HfPbO4 in P-421m; PET-OMAD-S (machine-learned potential); volume: 13 Å³ per atom
Be7SnTe8 in P3m1; DFT-PBEsol; shear modulus: 36 GPa; Young's modulus: 88 GPa
ordered ZnTe0.5Se0.5 in P3m1; r2SCAN+rVV10; gap slope with pressure: 34.0 meV/GPa; theoretical gap slope with log volume: -1.98 eV; theoretical least direct gap slope with log volume: -1.98 eV; hydrostatic bulk modulus: 58.3 GPa; vs experimental value: ZnTe0.5Se0.5 (alloy, F-43m): pressure slope of the gap 76 meV/GPa
Na2CaThSe4 in P2/m; r2SCAN+rVV10; mean Bader charge (Na): 0.86 e; mean Bader charge (Ca): 1.50 e; mean Bader charge (Th): 2.24 e; mean Bader charge (Se): -1.36 e
La9Al5S21 in R3; an estimate of Ce³⁺'s light (r2SCAN+U ΔSCF and a learned potential's force constants, scaled to measurement); estimated energy of Ce³⁺'s 5d-4f emission: 2.58 eV
NaAcPb2Se3S in Immm; DFT (r2SCAN); formation energy: -1.4 eV per atom
CsSc(SeO3)2 in Pnma; revTPSS; formation energy: -1.8 eV per atom
RbYS2 in R-3m, substitutional nitrogen impurity at the sulfur site, growth conditions most conducive to defect formation; r2SCAN+rVV10 with HSE06 band edges; formation energy with Fermi level in mid gap: 1.63 eV